Calculated properties

C10H4Cl5NO2S in #2 (uniaxial strain ∥ [001]: -1%) was studied in r2SCAN+D3(BJ) (remark: doubtful), where its CBM effective mass equals 4.85 m_0.